SrSnSe₂F (space group P4/nmm) by r²SCAN -> C11 104 GPa, C12 29.6 GPa, C13 25.8 GPa, C33 36.5 GPa, C44 14.0 GPa, C66 32.3 GPa